Formula, Symmetry, Functional, Result
tungsten molybdenum sulfide (WMoS₄), "Cm, no. 8", rev-vdW-DF2, cell volume (12 atoms) 215.4 Å³
calcium lanthanum palladium arsenide (CaLaPd₂As₂), "P3̄m1, no. 164", hybrid DFT (HSE06), cell volume (6 atoms) 131.0 Å³; volume per atom 21.84 Å³